Simulation summary

MgCd2(PO4)2 in #2 by DFT (r2SCAN) => Vzz(Mg) 5.40 ×10²¹ V/m², asymmetry parameter η of the Mg EFG tensor 0.13, size of the Mg NMR quadrupolar coupling CQ 26.0 MHz, highest pure quadrupole resonance frequency of magnesium 7.77 MHz, Vzz(Cd) -7.07 ×10²¹ V/m², asymmetry parameter η of the Cd EFG tensor 0.89
La4CoIn in #216 by r²SCAN+rVV10 (remark: the magnetic order is undecided) => magnetic moment per atom 0.00 μB/atom
CoPt3Te8 in #12 by r²SCAN+rVV10 => interband ε2 at 0.5 eV 20, interband ε2 at 0.75 eV 33, interband ε2 at 1 eV 34, interband ε2 at 1.25 eV 32, interband ε2 at 1.5 eV 32, interband ε2 at 2 eV 27
KGdP4O12 in C2/c, at 300 K by DFT (r2SCAN) => cubic anharmonic force as a percentage of the harmonic force at classical thermal displacements 13, four-phonon share of heat-carrying phonon scattering in per cent 17, off-diagonal contribution to lattice thermal conductivity in percent 33
Al2AsP in P-4m2 by hybrid DFT (HSE06) => calculated band gap Eg 1.91 eV
CaZnBr2 in R-3m by DFT (LDA) (remark: doubtful: it relaxed to a cell whose proportions differ from the given one's by over 8%) => bulk modulus B0 13 GPa
TlCrTiCl6 in #15 by r²SCAN+U+rVV10 => mean atomic volume 27.5 A^3/atom
Mo5Si3 on Si(111), with segregated Zn by r²SCAN with HSE06 band edges (remark: this method failed its lab check) => ΦBn 0.68 eV, ΦBp 0.44 eV